DFT results

r2SCAN gives Cs3 O8 P2 Tm1 (space group P-3m1) a NN P–O separation of 1.53 angstrom, a NN Tm–O separation of 2.22 angstrom and a NN Cs–O separation of 2.96 angstrom.
HSE06 predicts that Hf1 Nb1 Sn1 Ti1 (space group P4mm) has a bulk modulus B of 132 GPa.
r2SCAN gives Mo2 Ta2 W3 (space group R-3m) an abs. cross section per particle volume (small sphere in water, 400–700 nm) of 11 μm²/μm³ and an abs. cross section per particle volume (small sphere in water, 700–1350 nm) of 4.0 μm²/μm³.
r2SCAN gives Fe3 Ni1 Zr2 (space group P63/mmc) a calculated band gap E_g of 0.0 eV.